DFT results

compound, symmetry, method, result
chalcopyrite CuAlS₂, -, r²SCAN, Al rms displacement ⟨u²⟩^(1/2) per Cartesian component at 0 K 5.1 pm; Al rms displacement ⟨u²⟩^(1/2) per Cartesian component at 300 K 8.7 pm; S rms displacement ⟨u²⟩^(1/2) per Cartesian component at 0 K 4.9 pm; S rms displacement ⟨u²⟩^(1/2) per Cartesian component at 300 K 8.6 pm; Cu rms displacement ⟨u²⟩^(1/2) per Cartesian component at 0 K 5.3 pm; Cu rms displacement ⟨u²⟩^(1/2) per Cartesian component at 300 K 11.9 pm
monoclinic Au1 Cs1 Se3, C2/c, r²SCAN, Se rms displacement ⟨u²⟩^(1/2) per Cartesian component at 0 K 5.1 pm; Se rms displacement ⟨u²⟩^(1/2) per Cartesian component at 300 K 16.4 pm; Cs rms displacement ⟨u²⟩^(1/2) per Cartesian component at 0 K 5.5 pm; Cs rms displacement ⟨u²⟩^(1/2) per Cartesian component at 300 K 19.7 pm; Au rms displacement ⟨u²⟩^(1/2) per Cartesian component at 0 K 4.2 pm; Au rms displacement ⟨u²⟩^(1/2) per Cartesian component at 300 K 15.5 pm
orthorhombic Cd1 Mg2 S2 Se1, Cmc2₁, r²SCAN, Cd rms displacement ⟨u²⟩^(1/2) per Cartesian component at 0 K 4.6 pm; Cd rms displacement ⟨u²⟩^(1/2) per Cartesian component at 300 K 12.9 pm
BeGeAsP, I212121, r²SCAN, Be rms displacement ⟨u²⟩^(1/2) per Cartesian component at 0 K 6.6 pm; Be rms displacement ⟨u²⟩^(1/2) per Cartesian component at 300 K 8.9 pm; P rms displacement ⟨u²⟩^(1/2) per Cartesian component at 0 K 4.7 pm; P rms displacement ⟨u²⟩^(1/2) per Cartesian component at 300 K 7.5 pm; Ge rms displacement ⟨u²⟩^(1/2) per Cartesian component at 0 K 3.9 pm; Ge rms displacement ⟨u²⟩^(1/2) per Cartesian component at 300 K 7.5 pm
BiMg2InO6, R3, r²SCAN, Bi rms displacement ⟨u²⟩^(1/2) per Cartesian component at 0 K 2.6 pm; Bi rms displacement ⟨u²⟩^(1/2) per Cartesian component at 300 K 5.5 pm
Al2GeSe, I-42d, r²SCAN, Al rms displacement ⟨u²⟩^(1/2) per Cartesian component at 0 K 5.5 pm; Al rms displacement ⟨u²⟩^(1/2) per Cartesian component at 300 K 10.0 pm; Ge rms displacement ⟨u²⟩^(1/2) per Cartesian component at 0 K 4.3 pm; Ge rms displacement ⟨u²⟩^(1/2) per Cartesian component at 300 K 9.4 pm; Se rms displacement ⟨u²⟩^(1/2) per Cartesian component at 0 K 4.2 pm; Se rms displacement ⟨u²⟩^(1/2) per Cartesian component at 300 K 8.9 pm